[r²SCAN+rVV10] Y4BiAs2 (Cmcm): convex hull distance ΔE_hull = 27 meV atom⁻¹, cohesive energy = 5.08 eV/atom, total DOS at the Fermi energy = 0.51 per eV per atom, γ_band = 8.40 mJ/(mol K²), mass density = 6.16 g/cm³, ΔEf with SOC = -1.350 eV/atom
[r²SCAN+D4, harmonic, at constant volume] SbSe (Cmce): constant-volume heat capacity at 298 K (r2SCAN, harmonic approximation) = 48.4 J/(mol K)